AuZn6Ga in P-1 | r2SCAN meta-GGA | real part of the dielectric constant at a wavelength of 633 nm -12 | imaginary part of the dielectric function at 633 nm 28
ScPd3In2 in P4/mmm | r2SCAN meta-GGA | real part of the dielectric constant at a wavelength of 633 nm -3.9 | imaginary part of the dielectric function at 633 nm 13